First-principles data

At the r²SCAN+rVV10 level, Cs2Pd3Te4 (Fmmm) shows a formation energy of -0.75 eV/atom.
At the RPA@r²SCAN level, SnZnRhRu (F$\bar{4}$3m) shows a formation energy of -0.39 eV/atom.
According to LDA, Pb$_3$Si$_{11}$ (I$\bar{4}$m2) (remark: doubtful: it includes the strain energy of another functional's geometry) has a formation energy of 0.23 eV/atom.
According to RPA@r²SCAN, PbGeS2 (Amm2) has a formation energy of -0.46 eV/atom.
According to SCAN, CuPt$_2$Ta (Pmmm) (remark: doubtful: it includes the strain energy of another functional's geometry) has a formation energy of -0.64 eV/atom.
According to r2SCAN, Sc$_2$YN$_3$ (P$\bar{3}$m1) has a formation energy of -2.05 eV/atom.
At the PBEsol level, AlRuLa$_2$O$_6$ (R$\bar{3}$) shows a formation energy of -2.77 eV/atom.
According to r2SCAN, ordered Hf$_{0.8}$Zr$_{0.2}$Fe (P4/mmm) has a formation energy of -0.11 eV/atom.
According to r2SCAN, Ta$_2$Dy$_2$Pb$_3$CaO$_{12}$ (Pc) has a formation energy of -2.81 eV/atom.
According to revTPSS, ordered Mg$_{0.2}$Cd$_{0.4}$Zn$_{0.4}$O (P1) (remark: doubtful: it includes the strain energy of another functional's geometry) has a formation energy of -1.43 eV/atom.
At the r²SCAN+rVV10 level, GaIr$_2$Ge (Pmn2$_1$) shows a formation energy of -0.30 eV/atom.
According to r2SCAN, Li3Ce2NpSe6 (C2/m) has a formation energy of -1.87 eV/atom.
According to HSE06, Ba$_2$GeTe$_5$ (Cm) has a formation energy of -1.02 eV/atom.
At the r2SCAN level, AuCoSc$_2$ (P4/mmm) shows a formation energy of -0.60 eV/atom.
At the HSE06 level, ordered Cd$_{0.5}$Zn$_{0.5}$S$_{0.25}$Te$_{0.5}$Se$_{0.25}$ (Pm) shows a formation energy of -0.67 eV/atom.
At the r²SCAN+rVV10 level, N$_2$O$_4$ (P2$_1$/c) shows a formation energy of -0.23 eV/atom.
According to r2SCAN, MgTi4C3N2 (P3m1) has a formation energy of -1.12 eV/atom.
According to r2SCAN, SnPdSc (P$\bar{6}$2c) has a formation energy of -0.88 eV/atom.
According to r2SCAN, SrO$_3$ (Aea2) has a formation energy of -1.51 eV/atom.
At the PBEsol level, Co$_4$Fe$_3$Ge (P4/mmm) shows a formation energy of -0.10 eV/atom.
At the r2SCAN level, Al$_4$Ta$_{11}$ (P2/m) shows a formation energy of -0.22 eV/atom.
At the r2SCAN level, Pt$_5$Ti (Cmmm) shows a formation energy of -0.66 eV/atom.
According to r²SCAN+U, MoU$_3$K$_4$O$_{12}$ (I4/mmm) has a formation energy of -2.85 eV/atom.
According to PBEsol, Sn$_3$Ti$_2$S$_4$Se$_6$ (P3m1) (remark: doubtful: it includes the strain energy of another functional's geometry) has a formation energy of -0.64 eV/atom.